First-principles data

formula  space group  functional  rms displacement at 298 K (P, c) [Å]  rms displacement at 298 K (P, perpendicular to c) [Å]
Zn$_{2}$SnGeP$_{4}$  I$\bar{4}$  DFT-r2SCAN  0.083  0.083